Computed values

Crystal	Symmetry	Case	Functional	Remark	Result
wurtzite-kesterite Ag₂ZnSiS₄	-	point defect Ag_{Zn}	DD-RSH-CAM	further charges may be stable	transition level above valence band (+1/0) 0.33 eV; transition level below conduction band (+1/0) 3.21 eV; transition level above valence band (0/-1) 0.79 eV; transition level below conduction band (0/-1) 2.75 eV
spinel MgSc₂Se₄	Fd3̄m, no. 227	point defect Al_{Mg}	HSE06	-	transition level above valence band (+1/0) 2.00 eV; transition level below conduction band (+1/0) 0.03 eV
Mo₂O₄(P₂O₇)	Pnma, no. 62	point defect Cl_{O}, Wyckoff position 4c at (0.05, 0.25, 0.08)	r2SCAN with HSE06 band edges	-	transition level above valence band (+1/0) 2.69 eV; transition level below conduction band (+1/0) 1.53 eV
TeOF2	P21	interstitial O	HSE06	-	transition level above valence band (+1/0) 1.68 eV; transition level below conduction band (+1/0) 4.02 eV; transition level above valence band (0/-2) 2.51 eV; transition level below conduction band (0/-2) 3.19 eV
KAgHfTe₂Se	P2₁/m, no. 11	point defect Hᵢ	r2SCAN+rVV10 with HSE06 band edges	-	transition level above valence band (+1/-1) 0.26 eV; transition level below conduction band (+1/-1) 0.36 eV
BeZnSi₂P₄	I4̄, no. 82	point defect Li_{Be}	r2SCAN with HSE06 band edges	-	transition level above valence band (0/-1) 0.07 eV; transition level below conduction band (0/-1) 1.90 eV
Si₂N₂O	Cmc2₁, no. 36	nearest-neighbor V_{Si}–F_{O} pair	PBE0	F_O–v_Si(-3) may not be converged	transition level above valence band (-2/-3) 4.08 eV
4H-SiC	P6₃mc, no. 186	nearest-neighbor Cᵢ–Si_{C} pair	HSE06	Si_C–C_i(+4) has rearranged away from the named sites; Si_C–C_i(+4) may not be converged; Si_C–C_i(+2) has rearranged away from the named sites	transition level above valence band (+4/+2) 1.17 eV; transition level below conduction band (+4/+2) 1.97 eV
InGaZnO₄	P2/m, no. 10	nearest-neighbor Zn_{Ga}–Sn_{Ga} pair, ordered alloy structure	r²SCAN	-	transition level above valence band (+1/0) -0.10 eV
CuZn3InS5	P1	Zn on Cu's site, site 1a at 0.5 0.87 0.4	HSE06	further charges may be stable	transition level above valence band (+1/0) 2.14 eV; transition level below conduction band (+1/0) 0.03 eV
Cu6SnWSe8	F-43m	Gd on Cu's site	HSE06	further charges may be stable; 4f levels left out	transition level above valence band (+2/+1) 0.40 eV; transition level below conduction band (+2/+1) 0.65 eV
rock-salt MgO	-	nearest-neighbor F_{O}–B_{Mg} pair	HSE06	B_Mg–F_O(-2) can rearrange into a lower defect; B_Mg–F_O can rearrange into a lower defect; at or just beyond a band edge in HSE06	transition level above valence band (-1/-2) 6.60 eV; transition level below conduction band (-1/-2) -0.06 eV
Ba3P2Se8	P21/c	Sr on Ba's site, site 4e at 0.42 0.52 0.33	r2SCAN+rVV10 with HSE06 band edges	-	transition level above valence band (+1/0) 0.06 eV; transition level below conduction band (+1/0) 1.98 eV
DyMoO4Cl	C2/m	O on Cl's site	HSE06	4f levels left out	transition level above valence band (+1/0) 1.95 eV; transition level below conduction band (+1/0) 1.85 eV; transition level above valence band (0/-1) 1.98 eV; transition level below conduction band (0/-1) 1.82 eV
Ag₂VO₂(AsO₄)	P1̄, no. 2	point defect Asᵢ	r2SCAN with HSE06 band edges	further charges may be stable	transition level above valence band (+1/-1) 2.33 eV; transition level below conduction band (+1/-1) 0.58 eV
monoclinic ZrO₂	-	nearest-neighbor La_{Zr}–Ga_{Zr} pair	r²SCAN	the host may rearrange around Ga_Zr–La_Zr(+1); a lower state of Ga_Zr–La_Zr(+1) may be missing; the host may rearrange around Ga_Zr–La_Zr(0)	transition level above valence band (+1/0) -0.24 eV